[r2SCAN+U] CsLuMnO₃ [#63]: formation energy = -2.58 eV per atom
[r2SCAN+U] CrDyO₆Te [#163]: distance to the next valence band of its spin = 0.00 eV
[r²SCAN] orthorhombic Y(CO₃)(OH): distance to the next valence band = 0.00 eV
[GGA-PBEsol] Cu₃NaO₂ [#3] (remark: without LO-TO splitting): highest zone-center phonon = 676 cm⁻¹
[r2SCAN+rVV10 with HSE06 band edges] cubic CaF₂ (111) on tetragonal SrTiN₂ (001): valence offset (film less substrate) = -6.37 eV, conduction offset (film less substrate) = 1.20 eV
[r2SCAN+U] CsBaMnO4 [Pnma]: field gradient Vzz (Cs) = 4.13 ×10²¹ V/m², field gradient's asymmetry (Cs) = 0.28, quadrupole coupling size (Cs) = 0.343 MHz, highest NQR line (Cs) = 0.073 MHz, field gradient Vzz (Ba) = -12.1 ×10²¹ V/m², field gradient's asymmetry (Ba) = 0.30
[HSE06 + SOC] zirconium phosphite (Zr(HPO₃)₂) [#147], electrons as charge carriers: Seebeck coefficient at 600 K (doping 1e+18 per cm³) = -652 μV/K, Seebeck coefficient at 600 K (doping 1e+19 per cm³) = -454 μV/K, Seebeck coefficient at 600 K (doping 1e+20 per cm³) = -265 μV/K, Seebeck coefficient at 600 K (doping 1e+21 per cm³) = -130 μV/K
[r²SCAN] lanthanum gadolinium oxide (LaGdO₃) [#62] (remark: has imaginary modes): most imaginary phonon frequency = -45 cm-1, highest phonon frequency = 598 cm-1
[r2SCAN+U] Mg₃₁NiO₃₂ [#221]: isochoric specific heat at 298 K = 0.886 J/(g K)
[r²SCAN] NiIrCuGa [Pmmm]: nearest neighbours (Ir–Ga) = 2.56 Å, nearest neighbours (Ni–Cu) = 2.56 Å
[HSE12] FrRb3Se2 [P-4m2], neutral Rb vacancy (site 1 of 3), 24-atom cell: calculated widest gap near the Fermi level = 2.486 eV, calculated gap between filled and empty levels = 0.000 eV, net spin moment of the cell = 1 μB, largest spin moment on one atom = 0.196 μB
[r2SCAN+rVV10] a-Si-C (27 at.% C, balance Si, 2.174 g/cc) (remark: a learned potential made the glass): Young's modulus = 116.129 GPa, mean bond length = 2.148 Å, formation energy = 0.359 eV/atom, pressure = -5.925 GPa
[GGA-PBEsol] CuMgSe₄Zn₂ [#121]: elastic constant C33 = 77.19 GPa, elastic constant C44 = 22.87 GPa, Poisson's ratio (Hill average) = 0.393, longitudinal speed of sound in a polycrystal = 4.056 km/s, transverse speed of sound in a polycrystal = 1.702 km/s, elastic Debye temperature = 202.6 K
[r²SCAN] GaAl3AsSb3 [P3m1]: formation energy = -0.27 eV per atom
[r2SCAN with HSE06 band edges] SrCaSi [Pnma], P on Si's site, in the growth that favours it most (remark: further charges may be stable): formation energy with Fermi level at valence band top (charge +1) = -0.53 eV, formation energy with Fermi level at valence band top (charge 0) = 0.32 eV
[r2SCAN+rVV10 shifted to the HSE06 gap] silver antimony selenide (AgSbSe₂) [#15]: refractive index at 589 nm (along b) = 4.62, refractive index at 589 nm (at 13° from a) = 4.71, refractive index at 589 nm (at 20° from c) = 6.96
[HSE06 + SOC] Si₀.₈₇₅Ge₀.₁₂₅–Si₀.₁₈₇₅Ge₀.₈₁₂₅ heterointerface on Si(001): electron barrier from the first layer into the second = 0.267 eV, hole barrier from the first layer into the second = -0.718 eV, calculated first layer's gap = 1.022 eV, calculated second layer's gap = 0.571 eV
[HSE] KLaMo₂O₈ [#15]: formation energy = -2.44 eV per atom
[r²SCAN] Mn₃O₅Y [#160]: magnetic moment = 0.00 μB per atom
[HSE] Al₂AsGa₂N₃ [#156], [0001] axis strained by -3.6%, remaining dimensions unchanged: calculated band gap = 0.00 eV
[GGA-PBEsol] Ba4Y3LuO10 [Cm], -1% biaxial strain in the (010) plane: volume = 17.8 Å³ per atom
[r2SCAN+rVV10] La5InTe8 [I-4]: electron mass (in the ab plane) = 0.65 m_e, electron mass (along c) = 0.95 m_e
[r²SCAN] Sc6O5N [C2/m], (10-1) surface: surface energy = 1.25 J/m²
[r²SCAN] Ta12CrAl5C6 [P-62m]: largest atomic moment = 3.24 μB, magnetisation = 0.00 T, size of the spin polarisation at Fermi level = 0.00 %, lead of parallel spins over the best other order = -78 meV per magnetic atom